Simulation summary

GGA-PBE gives TaNb2AsO10 (Amm2) a unit-cell volume (Z = 2) of 457.2 Å³ and a volume per atom of 16.33 Å³.

r²SCAN predicts that La4Pt3Au (Pmm2) has a unit-cell volume (8 atoms) of 207.0 Å³ and a volume per atom of 25.88 Å³.

r²SCAN gives CmVO4 (I41/amd) a unit-cell volume of 342.0 Å³ and a number of atoms in the cell of 24.

r2SCAN+U gives LiCrO2 (lithium chromium oxide) (Fd-3m) a unit-cell volume (Z = 16) of 557.4 Å³ and a volume per atom of 8.710 Å³.

mBEEF gives Au2Bi3 (P63/mmc) a unit-cell volume of 266.2 Å³, a number of formula units Z of 2 and a volume per atom of 26.62 Å³.

r2SCAN+rVV10 predicts that Cs3Fe2Cl9 (P-3m1) has a unit-cell volume of 380.5 Å³ and a number of atoms in the cell of 14.

WC predicts that BaCuSeF (P4/nmm) has a unit-cell volume of 159.0 Å³, a number of atoms in the cell of 8 and a volume per atom of 19.88 Å³.

MACE-MPA-0 (machine-learned potential) gives Sc2S (P63mc) a unit-cell volume of 125.1 Å³ and a number of atoms in the cell of 6.

PET-MAD-S 1.6 (machine-learned potential) predicts that Sr2LaIn (Fm-3m) has a unit-cell volume of 579.3 Å³ and a number of formula units Z of 4.

PET-OMat-S (machine-learned potential) gives CdTlSbTe (R3m) a unit-cell volume (hexagonal axes, Z = 3) of 456.7 Å³.

r²SCAN gives Ta4SiO12 (I-4) a unit-cell volume (34 atoms) of 432.8 Å³.

r²SCAN gives BaIr (Pnma) a unit-cell volume (Z = 4) of 245.3 Å³.

GGA-PBEsol gives Pt4HgCu5 (P4/mmm) a unit-cell volume (10 atoms) of 137.3 Å³ and a volume per atom of 13.73 Å³.

GGA-PBEsol predicts that NbW3CN3 (Cm) has a unit-cell volume (16 atoms) of 195.2 Å³.

HSE gives K2NiO2 (I4/mmm) a unit-cell volume (Z = 2) of 201.9 Å³.

HSE predicts that TiCu2Sb (P4/mmm) has a unit-cell volume of 61.88 Å³ and a number of formula units Z of 1.